titanium niobium oxide Ti2NbO (P21, monoclinic), spin-orbit: if heavy by r2SCAN with the coupling to phonons => Sommerfeld coefficient γ (r2SCAN, SOC-corrected where applicable) 6.41 mJ/(mol K²)
B19 MoRh (Pmma, orthorhombic) by r2SCAN with the coupling to phonons => Sommerfeld coefficient γ (r2SCAN, SOC-corrected where applicable) 5.60 mJ/(mol K²)
ZrNb2 intermetallic (P4/nmm, tetragonal) by r2SCAN with the coupling to phonons => Sommerfeld coefficient γ (r2SCAN, SOC-corrected where applicable) 27.98 mJ/(mol K²)
CaMg4Ga2 intermetallic (P42/mnm, tetragonal) by r2SCAN with the coupling to phonons => Sommerfeld coefficient γ (r2SCAN, SOC-corrected where applicable) 12.05 mJ/(mol K²)
zirconium nitride Zr4N3 (C2/m, monoclinic) by r2SCAN with the coupling to phonons => Sommerfeld coefficient γ (r2SCAN, SOC-corrected where applicable) 8.91 mJ/(mol K²)
Mg8In intermetallic (C2/m, monoclinic), spin-orbit: if heavy by r2SCAN with the coupling to phonons => Sommerfeld coefficient γ (r2SCAN, SOC-corrected where applicable) 10.24 mJ/(mol K²)
barium lanthanum oxide Ba4LaO5 (I4, tetragonal) by r2SCAN with the coupling to phonons => Sommerfeld coefficient γ (r2SCAN, SOC-corrected where applicable) 6.68 mJ/(mol K²)
titanium niobium carbide TiNb2C3 (I41/amd, tetragonal) by r2SCAN with the coupling to phonons => Sommerfeld coefficient γ (r2SCAN, SOC-corrected where applicable) 7.08 mJ/(mol K²)
Mn5Si3-type pentatitanium trisilicide, spin-orbit: if heavy by r2SCAN with the coupling to phonons => Sommerfeld coefficient γ (r2SCAN, SOC-corrected where applicable) 10.85 mJ/(mol K²)
PdAs2Se2 (R-3m, rhombohedral), spin-orbit: if heavy by r2SCAN with the coupling to phonons => Sommerfeld coefficient γ (r2SCAN, SOC-corrected where applicable) 7.16 mJ/(mol K²)
palladium platinum silicide PdPtSi2 (P21/m, monoclinic) by Eliashberg theory (on r2SCAN's linear response, with PBEsol's spin-orbit correction) => Sommerfeld coefficient γ (r2SCAN, SOC-corrected where applicable) 3.18 mJ/(mol K²), anisotropic Eliashberg T_c (r2SCAN, with any spin-orbit correction) 0.2 K, electron-phonon coupling constant 0.37, T_c (isotropic Migdal–Eliashberg) 0.1 K, intrinsic London penetration depth 47 nm, ξ_clean (r²SCAN, incl. spin-orbit coupling correction, if any) 5101 nm
yttrium aluminum telluride Y2AlTe (Cmcm, orthorhombic) by Eliashberg theory (on r2SCAN's linear response, with PBEsol's spin-orbit correction) => Sommerfeld coefficient γ (r2SCAN, SOC-corrected where applicable) 8.18 mJ/(mol K²), anisotropic Eliashberg T_c (r2SCAN, with any spin-orbit correction) 0.0 K, electron-phonon coupling constant 0.33, T_c (isotropic Migdal–Eliashberg) 0.0 K, λ⟨ω²⟩ (r2SCAN, with any SOC correction) 101 meV², logarithmic average phonon frequency ω_log in r2SCAN, including any spin-orbit correction 13.6 meV
BaCuSn2 intermetallic (Cmcm, orthorhombic) by Eliashberg theory (on r2SCAN's linear response, with PBEsol's spin-orbit correction) => Sommerfeld coefficient γ (r2SCAN, SOC-corrected where applicable) 5.46 mJ/(mol K²), anisotropic Eliashberg T_c (r2SCAN, with any spin-orbit correction) 0.4 K, r2SCAN e-ph coupling parameter λ (incl. SOC correction, if any) 0.45, r2SCAN superconducting transition temperature from isotropic Eliashberg theory including any spin-orbit correction 0.4 K, clean-limit London penetration depth (r2SCAN, with any spin-orbit correction) 61 nm, ξ_clean (r²SCAN, incl. spin-orbit coupling correction, if any) 1589 nm
SrPd2Ag3 intermetallic (P6/mmm, hexagonal) by r2SCAN with the coupling to phonons => Sommerfeld coefficient γ (r2SCAN, SOC-corrected where applicable) 4.73 mJ/(mol K²)
ZnAl3 (Pm-3m), spin-orbit: if heavy by r2SCAN with the coupling to phonons => Sommerfeld coefficient γ (r2SCAN, SOC-corrected where applicable) 4.93 mJ/(mol K²)
Ta2Te (P4/nmm) by Eliashberg theory (on r2SCAN's linear response, with PBEsol's spin-orbit correction) => Sommerfeld coefficient γ (r2SCAN, SOC-corrected where applicable) 11.92 mJ/(mol K²), anisotropic Eliashberg T_c (r2SCAN, with any spin-orbit correction) 7.5 K, electron-phonon coupling constant 0.93, T_c (isotropic Migdal–Eliashberg) 6.8 K, r2SCAN Fermi-surface spread of the superconducting gap Δ_k, including any spin-orbit correction 23 %, clean-limit London penetration depth (r2SCAN, with any spin-orbit correction) 125 nm
scandium niobium boride ScNbB3 (Cmcm, orthorhombic) by r2SCAN with the coupling to phonons => Sommerfeld coefficient γ (r2SCAN, SOC-corrected where applicable) 4.67 mJ/(mol K²)